r²SCAN+rVV10 predicts that C17H12Br2N4O2S in P-1 has a unit cell volume of 854.2 Å³ and a number of atoms in the cell of 76. PET-MAD-S 1.6+D3(BJ) (machine-learned potential) predicts that C4F6 in R-3m has a unit cell volume (hexagonal axes) of 395.4 Å³, a number of formula units Z of 3 and a volume per atom of 13.18 Å³. r²SCAN+rVV10 gives RuCu8 in I4/mmm a unit cell volume of 209.2 Å³ and a number of formula units Z of 2. SCAN0 predicts that ordered Sn0.125Si0.875 in R3 has a unit cell volume (hexagonal axes) of 463.5 Å³ and a number of atoms in the cell of 24. DFT (r2SCAN) gives Sr2PdGa3 in P-6m2 a unit cell volume (Z = 1) of 151.6 Å³. hybrid DFT (HSE06) gives Nb5Pb in Cmmm a unit cell volume of 223.7 Å³, a number of formula units Z of 2 and a volume per atom of 18.65 Å³. r²SCAN50 predicts that KTlBiH in P3m1 has a unit cell volume (Z = 1) of 116.5 Å³. DFT (r2SCAN) gives rutile ruthenium dioxide a unit cell volume of 62.35 Å³ and a number of formula units Z of 2. SevenNet-0 (machine-learned potential) predicts that UPdIn in P-62m has a unit cell volume (Z = 3) of 199.5 Å³. r²SCAN+rVV10 predicts that AgCdAlS3 in Cm has a unit cell volume of 267.6 Å³, a number of atoms in the cell of 12 and a volume per atom of 22.30 Å³. mBEEF gives InSbF6 in R-3 a unit cell volume (hexagonal axes) of 407.3 Å³, a number of formula units Z of 3 and a volume per atom of 16.97 Å³. DFT (r2SCAN) predicts that Mn3Cu3GeAs2 in P-62m has a unit cell volume of 133.3 Å³, a number of atoms in the cell of 9 and a volume per atom of 14.81 Å³.